SG4 predicts that the manganese gallium silicide MnGaSi (I4/mmm) has a volume of the unit cell (12 atoms) of 158.0 Å³. PBE predicts that the strontium platinum antimonide SrPtSb (P-6m2) has a cell volume (3 atoms) of 82.39 Å³. MACE-MPA-0 (machine-learned potential) predicts that the palladium nickel germanide PdNi7Ge4 (P-3m1) has a cell volume (Z = 1) of 147.6 Å³. EAM (force field) gives Co5Ni2 (C2/m) a unit-cell volume (14 atoms) of 155.2 Å³ and a volume per atom of 11.09 Å³. r2SCAN gives the Sc-Mo compound ScMo (P4/nmm) a unit-cell volume (4 atoms) of 78.20 Å³. r2SCAN gives the titanium iridium oxide TiIrO4 (P2_1/c) a unit-cell volume (72 atoms) of 750.2 Å³ and a volume per atom of 10.42 Å³. r2SCAN predicts that the zirconium tungsten cobalt silicide ZrWCoSi2 (F222) has a unit cell volume of 304.5 Å³ and a number of formula units Z of 4. r2SCAN gives Al35CmN36 (P3m1) a unit cell volume of 763.9 Å³ and a number of atoms in the cell of 72. PBE gives PbSnO3 (I4/m) a unit-cell volume (Z = 8) of 720.0 Å³. r2SCAN+U predicts that Li3MgNiCrMo2O8 (C222) has a cell volume (Z = 2) of 303.4 Å³. r2SCAN predicts that the iridium antimonide IrSb2 (P2_1/c) has a cell volume V of 268.4 Å³ and a number of formula units Z of 4. r2SCAN gives the Hf-Ta-Pt compound HfTaPt6 (P6_3/mmc) a unit cell volume (16 atoms) of 253.4 Å³. BEEF-vdW gives V3Cr2W7 (Immm) a cell volume V (Z = 2) of 352.9 Å³ and a volume per atom of 14.70 Å³. MACE-MPA-0 (machine-learned potential) gives stannite Cu2HgSnTe4 a unit cell volume of 500.3 Å³, a number of formula units Z of 2 and a volume per atom of 31.27 Å³. r2SCAN gives the Mn-Rh-Co-Al compound MnRhCoAl (F-43m) a unit cell volume of 201.8 Å³ and a number of formula units Z of 4. PBEsol gives AuCu2In4 (C2/m) a unit cell volume of 282.7 Å³, a number of atoms in the cell of 14 and a volume per atom of 20.19 Å³. MS1 predicts that the magnesium tin selenide Mg4SnSe5 (Immm) has a unit cell volume of 442.3 Å³ and a number of formula units Z of 2. PBE gives MnFeCoGe (F-43m) a unit cell volume of 185.8 Å³, a number of formula units Z of 4 and a volume per atom of 11.61 Å³. PET-MAD-S 1.6+D3(BJ) (machine-learned potential) predicts that cinnabar-type HgSe (P3221) has a conventional cell volume (6 atoms) of 160.2 Å³. r2SCAN predicts that the lithium copper zirconium nitride Li13CuZr7N14 (P3) has a unit cell volume (35 atoms) of 354.6 Å³. PET-OMAD-S (machine-learned potential) predicts that the tantalum arsenide TaAs (P6_3/mmc) has a unit-cell volume (4 atoms) of 68.37 Å³ and a volume per atom of 17.09 Å³. SOGGA predicts that BaSr3Bi2S (I4mm) has a unit cell volume of 525.6 Å³, a number of formula units Z of 2 and a volume per atom of 37.55 Å³. r2SCAN+rVV10 predicts that the potassium bismuth plutonium sulfide K3BiPu2S6 (C2/m) has a cell volume of 643.7 Å³ and a number of formula units Z of 2. PBE+D3(BJ) gives Cs2AgInCl6 double perovskite (Fm-3m) a unit-cell volume (40 atoms) of 1169 Å³ and a volume per atom of 29.22 Å³. EAM (force field) gives the Ti-Mo-Al compound Ti3Mo3Al2 (R32) a unit-cell volume (hexagonal axes, Z = 3) of 412.9 Å³. r2SCAN predicts that the aluminum rhodium vanadium oxide Al2RhV3O12 (C2/m) has a volume of the unit cell of 802.1 Å³ and a number of formula units Z of 4. r2SCAN gives Ca8PtAu2 (C2/m) a unit cell volume of 753.7 Å³ and a number of atoms in the cell of 22. PBE predicts that the lithium mercury phosphide LiHgP (F-43m) has a conventional cell volume of 233.7 Å³ and a number of atoms in the cell of 12. LDA gives the vanadium carbide VC (P-6m2) (remark: doubtful) a unit cell volume (2 atoms) of 17.68 Å³ and a volume per atom of 8.840 Å³. r2SCAN, at 300 K with vibrations predicts that the barium ruthenium oxide Ba4Ru3O10 (Cmce) has a unit cell volume (Z = 4) of 1020 Å³. r2SCAN+rVV10 predicts that C26H32N2NiO2S4 (P-1) has a unit cell volume of 639.2 Å³ and a number of atoms in the cell of 67. HSEsol gives the yttrium copper indium telluride Y7CuIn8Te16 (Cm) a conventional cell volume of 2054 Å³, a number of formula units Z of 2 and a volume per atom of 32.09 Å³.